Calculations on a W_Sn center in Cu3Au-type Pd₃Sn (1 in 8) with PBEsol yield a substitution energy of 2.04 eV.
With PBEsol, we obtain for a Cd_In center (3-fold site) in monoclinic Ba₂AgIn₂ (C2/m) (1 in 12) a substitution energy of 0.33 eV.
With r2SCAN-L, we obtain for a Ge_Al center in orthorhombic AlB₂P₃ (Pmm2) (1 in 8) (remark: doubtful: it includes the strain energy of another functional's geometry) a substitution energy of 1.66 eV.
Calculations on a Mn_Cu center (next to 6 Ag and 6 Cu) in tetragonal Ag₂Cu₃ (P4₂/m) (1 in 18) with LDA (remark: doubtful: it includes the strain energy of another functional's geometry) yield a substitution energy of 0.88 eV.
With r2SCAN+D3(BJ), we obtain for an Ag_Ca center in orthorhombic Ca₂Cu₃O₅ (Cmmm) (1 in 8) a substitution energy of 6.56 eV.
Calculations on a Re_Pt center (4-fold site) in trigonal Pt₂Si (P31m) (1 in 18) with r2SCAN yield a substitution energy of 1.96 eV.
Calculations on a Mo_Ge center (site 2 of 2) in 4H-Ge (1 in 32) with LDA (remark: doubtful: it includes the strain energy of another functional's geometry) yield a substitution energy of 3.31 eV.
With HSE06, we obtain for a Si_Sn center in orthorhombic BaAu₂AlSn (Cmme) (1 in 6) a substitution energy of 0.86 eV.
With r2SCAN, we obtain for a Ta_Hf center in tetragonal ScHfZr₂ (P4/mmm) (1 in 8) a substitution energy of 0.47 eV.
With BLYP, we obtain for a Ga_Zn center (next to 2 S and 2 Se) in orthorhombic Cd₂Zn₃S₂Se₃ (Imm2) (1 in 9) (remark: doubtful: it includes the strain energy of another functional's geometry) a substitution energy of 1.16 eV.
Calculations on Sb substituting for Sn in Ca3Ir4Sn4 (I-42m) (1 in 12) with PBEsol yield a substitution energy of -0.18 eV.
With SevenNet-0 (machine-learned potential), we obtain for a Ga_In center (site 1 of 2) in rhombohedral KInCl₃ (R3) (1 in 8) a substitution energy of 0.25 eV.
With PBEsol, we obtain for an Ir_Pt center (next to 2 Ga and 10 Pt) in tetragonal Pt₈Ga (I4/mmm) (1 in 24) (remark: doubtful) a substitution energy of 0.50 eV.
Calculations on a Hg_Ag center in tetragonal Pd₅AgP (P4/mmm) (1 in 4) with PBEsol yield a substitution energy of -0.67 eV.
Calculations on a Mg_Cu center (next to 4 Al and 4 Cu) in D03 Cu₃Al (1 in 24) with HSE06 yield a substitution energy of 0.61 eV.
With SevenNet-l3i5 (machine-learned potential), we obtain for a La_Ca center in trigonal CaInAlF₆ (P312) (1 in 6) a substitution energy of -0.44 eV.